Calculated properties

Crystal & Symmetry & Method & Unit cell volume [Å³] & Number of atoms in the cell \\
\hline
Au$_{2}$AgZn & P4/mmm & r2SCAN+D3(BJ)-ATM & 65.38 & 4 \\
La$_{3}$Ni$_{2}$Ga$_{3}$ & Cmcm & DFT-r2SCAN & 708.8 & 32 \\